Calculated properties

Formula & Symmetry & System & Theory & Lowest zone-center optical phonon frequency (negative if imaginary) [cm⁻¹] \\
\hline
wurtzite GaN & P6_3mc & biaxially strained by +1% in the (10-10) plane & Tersoff (force field) & 154.2 \\
CdSn3O4 & Amm2 & +1% biaxial strain in the (001) plane & HSE06+D3(BJ) & 77.01 \\